First-principles data

compound & space group & lab value & method & result \\
\hline
C2H9ClFeN3O3S & P-1 & - & r²SCAN+rVV10 & E_hull 317 meV/atom; cohesive energy of the solid 3.88 eV/atom; ρ_calc 1.94 g/cm^3 \\
cesium zinc gold sulfide (CsZnAuS₂) & Cmme & - & r²SCAN+rVV10 & E_hull 0.0 meV/atom; cohesive energy of the solid 3.43 eV/atom; ρ_calc 5.96 g/cm^3; formation energy per atom including spin-orbit coupling -0.934 eV/atom \\
K2RuO4 & Pnma & - & DFT-r2SCAN & E_hull 33 meV/atom; cohesive energy of the solid 4.24 eV/atom; ρ_calc 3.22 g/cm^3 \\
Ga₃NO₃ & Pm & - & DFT-r2SCAN & E_hull 71 meV/atom; cohesive energy of the solid 4.72 eV/atom; ρ_calc 5.01 g/cm^3 \\
C₁₈H₁₈INOS & P1̄ & - & r²SCAN+rVV10 & E_hull 177 meV/atom; cohesive energy of the solid 4.90 eV/atom; ρ_calc 1.69 g/cm^3; formation energy per atom including spin-orbit coupling -0.074 eV/atom \\
Ca7LaN3 & P3m1 & - & r²SCAN+rVV10 & E_hull 41 meV/atom; cohesive energy of the solid 3.86 eV/atom; ρ_calc 2.62 g/cm^3 \\
rubidium sodium gold arsenide (Rb₃NaAu₂As₂) & Pm & - & r²SCAN+rVV10 & E_hull 33 meV/atom; cohesive energy of the solid 2.72 eV/atom; ρ_calc 5.72 g/cm^3; formation energy per atom including spin-orbit coupling -0.540 eV/atom \\
Eu2SF2 & P-3m1 & - & DFT-r2SCAN & E_hull 19 meV/atom; cohesive energy of the solid 5.23 eV/atom; ρ_calc 6.22 g/cm^3 \\
Li3TeSe3Cl & R3m & - & r²SCAN+rVV10 & E_hull 47 meV/atom; cohesive energy of the solid 3.14 eV/atom; ρ_calc 3.46 g/cm^3; formation energy per atom including spin-orbit coupling -1.034 eV/atom \\
KTl2SrBr5 & Cmc21 & - & r²SCAN+rVV10 & E_hull 75 meV/atom; cohesive energy of the solid 3.27 eV/atom; ρ_calc 4.69 g/cm^3; formation energy per atom including spin-orbit coupling -1.565 eV/atom \\
LaPuN3 & P-1 & - & DFT-r2SCAN & E_hull 16 meV/atom; cohesive energy of the solid 5.62 eV/atom; ρ_calc 9.42 g/cm^3; formation energy per atom including spin-orbit coupling -1.392 eV/atom \\
inverse perovskite lithium strontium hydride & - & density = 2.877 g/cm³ (perovskite, X-ray powder diffraction) & DFT-r2SCAN & E_hull 0.0 meV/atom; cohesive energy of the solid 2.68 eV/atom; ρ_calc 2.96 g/cm^3 \\
LaS₃Sb & Pnma & - & DFT-r2SCAN & E_hull 41 meV/atom; cohesive energy of the solid 4.44 eV/atom; ρ_calc 4.99 g/cm^3; formation energy per atom including spin-orbit coupling -1.365 eV/atom \\
cesium neptunium vanadium oxide (CsNpVO₆) & Imma & - & DFT-r2SCAN & E_hull 71 meV/atom; cohesive energy of the solid 5.64 eV/atom; ρ_calc 6.05 g/cm^3; formation energy per atom including spin-orbit coupling -2.704 eV/atom \\
Br₂CoO₃TeZn & Pccn & - & r²SCAN+U+rVV10 & E_hull 0.0 meV/atom; ρ_calc 4.77 g/cm^3; formation energy per atom including spin-orbit coupling -1.157 eV/atom \\
Ga2SnF8 & P-3m1 & - & DFT-r2SCAN & E_hull 131 meV/atom; cohesive energy of the solid 4.09 eV/atom; ρ_calc 4.33 g/cm^3; formation energy per atom including spin-orbit coupling -2.633 eV/atom \\
barium iron fluoride (Ba₂Fe₃F₁₀) & P2₁/c & - & r²SCAN+U & E_hull 0.0 meV/atom; ρ_calc 4.92 g/cm^3 \\
C8H4CuN2O4 & Pnma & - & r²SCAN+rVV10 & E_hull 333 meV/atom; cohesive energy of the solid 5.31 eV/atom; ρ_calc 2.28 g/cm^3 \\
mercury cadmium bromide (HgCd₃Br₈) & R3̄m & - & r²SCAN+rVV10 & E_hull 6 meV/atom; cohesive energy of the solid 2.30 eV/atom; ρ_calc 5.62 g/cm^3; formation energy per atom including spin-orbit coupling -0.910 eV/atom \\
F₆GaNaSi & P312 & - & DFT-r2SCAN & E_hull 87 meV/atom; cohesive energy of the solid 4.50 eV/atom; ρ_calc 2.92 g/cm^3 \\
bismuth nickel uranium oxide (BiNiUO₆) & P3̄ & - & r²SCAN+U & E_hull 63 meV/atom; ρ_calc 8.37 g/cm^3 \\
C₆H₈Cl₂N₄S₂ & P2₁/c & - & r²SCAN+rVV10 & E_hull 169 meV/atom; cohesive energy of the solid 4.44 eV/atom; ρ_calc 1.80 g/cm^3 \\
stannous sulfide & P4/m & SnS (Pnma): cohesive energy = 682 kJ/mol, or 3.53 eV per atom (heats of formation), density = 5.08 g/cm³ (288 to 298 K), formation enthalpy = -100 kJ/mol (298 K) & r²SCAN+rVV10 & E_hull 124 meV/atom; cohesive energy of the solid 3.67 eV/atom; ρ_calc 4.27 g/cm^3; formation energy per atom including spin-orbit coupling -0.389 eV/atom \\
Sr2Sb2O2Te3 & C2/m & - & r²SCAN+rVV10 & E_hull 0.0 meV/atom; cohesive energy of the solid 4.05 eV/atom; ρ_calc 5.71 g/cm^3; formation energy per atom including spin-orbit coupling -1.524 eV/atom \\